When ZrP₂O₆F₂ (space group P-3m1, #164) (scheme: MBD-FI, parts: layers) is calculated with HSE06 without dispersion (on r2SCAN+D3's structures), the exfoliation energy E_exf at the HSE06 level with no vdW term is -4.1 meV Å⁻².